Formula & Space group & Method & Largest Pockels coefficient [pm/V] & Largest n3r [pm/V] & Largest n3r over the permittivity along the field [pm/V] \\
\hline
Cd$_{2}$SnSiP$_{4}$ & I$\bar{4}$ & r2SCAN meta-GGA & 4.41 & 141 & 11.0 \\